When KInO2 (P63/mmc) is calculated with r2SCAN, the median optical excitation energy is 8.889 eV.
We ran HSE06 on In7N2P5 (I-4m2) (remark: doubtful) and found that its median optical excitation energy is 4.870 eV.
We ran r2SCAN+D3(BJ) on C4O6 (P21/c) and found that its median optical excitation energy is 10.67 eV.
When CsInF$_{2}$Cl$_{2}$ (P4/mmm) is calculated with mBJ, the median optical excitation energy is 13.23 eV.
When CsMgZn3As3 (Pmm2) (on the lattice of CsCdZn3As3) is calculated with r2SCAN, the median optical excitation energy is 3.932 eV.
When CsHg$_{2}$TlTe$_{4}$ (I222) is calculated with LAK, the median optical excitation energy is 3.378 eV.
We ran r2SCAN on PbBiSe$_{2}$F (P4/nmm) (cell parameters taken from BaBiSe$_{2}$F) and found that its median optical excitation energy is 2.298 eV.
We ran SCAN+rVV10 on MgTiSi$_{2}$O$_{7}$ (C2) and found that its median optical excitation energy is 9.532 eV.